Simulation summary

At the r2SCAN level, ZrPt7Si2 (space group I4/mmm, #139) shows an average interband ε₂ between 800 and 2500 nm of 23. According to HSE06, Cu4SSeTe2 (space group P3m1, #156) (+1% biaxial strain parallel to (10-10)) has a theoretical band gap of 0.00 eV. At the HSE06 + SOC level, free holes in Ba2BiTaO6 (space group R-3, #148) shows a thermoelectric power at 600 K and a carrier density of 1e+18 cm⁻³ of 591 uV/K, a thermoelectric power at 600 K and a carrier density of 1e+19 cm⁻³ of 394 uV/K, a thermoelectric power at 600 K and a carrier density of 1e+20 cm⁻³ of 208 uV/K and a thermoelectric power at 600 K and a carrier density of 1e+21 cm⁻³ of 78 uV/K. At the r2SCAN level, NiPtPd8Bi2 (space group C2/m, #12) (at a pressure of 3 GPa) shows a lowest zone-center optical phonon frequency (negative if imaginary) of 70.40 cm-1. According to r2SCAN, Sc2InAl2N5 (space group R-3m, #166) (-2.4% biaxial strain parallel to (0001)) has an E_strain of 22.07 meV per atom and a mean in-plane stress σ_∥ (positive = tensile) of -14.40 GPa. According to r2SCAN + SOC, n-type conduction in NaNbSe2 (space group P6_3/mmc, #194) (remark: The undoped crystal's own electrons and holes change the coefficient by 10 μV/K or more up to 10¹⁸ per cm³ at 600 K and up to 10¹⁹ at 900 K, and the second set's often at heavier doping and lower temperature too. Those values hang on the gap, and on giving electrons and holes the same relaxation time. r2SCAN usually makes a gap too narrow. HSE06 gives these bands a gap of 0.97 eV) has a largest ratio of power factor to scattering time at 600 K of 58 ×10¹⁰ W/(m K² s) and a largest ratio of power factor to scattering time at 900 K of 87 ×10¹⁰ W/(m K² s). According to r2SCAN, ZrTa5Nb6 (space group Immm, #71) has an electronic DOS at the Fermi energy of 1.44 per eV per atom. According to r2SCAN, Ag2AuZn (space group I4/mmm) has a shear modulus of elasticity of 23.4 GPa, an elastic modulus (E) of 65.8 GPa, a Poisson's ratio of 0.40, a crystallographic density D_x of 12.1 g/cm3, a K of 115 GPa and a universal anisotropy index A^U of 6.6. According to PBEsol, rutile VO2 (space group P4_2/mnm, #136) has a lowest zone-center optical phonon frequency (negative if imaginary) of -245.3 cm-1. At the r2SCAN level, HfZr3As2P2 (space group P3m1, #156) shows a normalized first moment of the occupied As 4p projected density of states about E_F of -3.36 eV, a P 3p orbital occupancy per atom of 3.7 and a normalized first moment of the occupied P 3p projected density of states about E_F of -4.30 eV. According to r2SCAN, LaCo5P2 (space group Immm, #71) has a crystallographic density D_x of 7.84 g/cm3. According to r2SCAN, CaPd6In5 (space group Cmmm) (remark: metallic, and in good metals electrons carry most of the heat) has a Pugh ratio (K/G) of 3.26, a longitudinal speed of sound of 4.09 km s⁻¹, a speed of sound (transverse waves) of 1.91 km s⁻¹, a mean sound speed of 2.15 km s⁻¹, a Debye temperature of 244 K and an amorphous limit of the lattice thermal conductivity of 0.64 W/mK. According to r2SCAN, CuTeSe (space group P3m1, #156) has a √⟨v_F²⟩ of 9.47 10⁵ m/s, a ħω_p,a of 6.82 eV, a Drude plasma frequency for E ∥ b of 6.82 eV, a c-axis plasma energy ħω_p of 8.07 eV and an average plasma frequency parallel to the layers calculated with r2SCAN of 6.82 eV. According to r2SCAN+rVV10, v_{O}^× in CuSiO3 (space group Pmma, #51) (4j, frac. coords. 0.09 0.5 0.22, μ_O at the O-rich limit) has a formation energy E_f of 4.69 eV. At the r2SCAN level, SrSnSi3O9 (space group P-6c2, #188) shows an electron density-of-states effective mass of 0.51 m_0, an effective density of states in the conduction band at 300 K of 9e+18 per cm³, an energy of the next conduction band above the lowest one of 1.58 eV, a hole effective mass of 3.6 m_0, a density of states effective mass of holes of 7.9 m_0 and a N_V (300 K) of 5.6e+20 per cm³. According to r2SCAN, FeRhPd2 (space group P4/mmm, #123) (up-up-down magnetic order) (remark: doubtful) has a total energy with respect to the ferromagnetically initialised state of 143.1 meV per Fe atom.